First-principles data

| formula | space group | method | calculated optical absorption onset relative to E_g [eV] | lowest photon energy with direct absorption coefficient α_dir ≥ 10 μm⁻¹ [eV] | direct absorption coefficient at 589 nm [per μm] | ideal PCE at 0.5 μm absorber thickness (direct transitions only) [%] |
|---|---|---|---|---|---|---|
| K2TeI4Cl2 | C2/m | r2SCAN+rVV10 shifted to the HSE06 gap | 0.38 | 2.52 | 0.00 | 11.8 |
| Ag2GeSiSe4 | Pmn21 | r2SCAN+rVV10 shifted to the HSE06 gap | 0.34 | 2.32 | 0.00 | 14.2 |
| Mn3Sn(PO4)6 | P1 | r2SCAN+U shifted to the HSE06 gap | 0.02 | 0.84 | 7.8 | 24.7 |
| Cs2NbI4Br2 | I4/mmm | r2SCAN+rVV10 shifted to the HSE06 gap | 1.17 | 2.79 | 0.11 | 7.6 |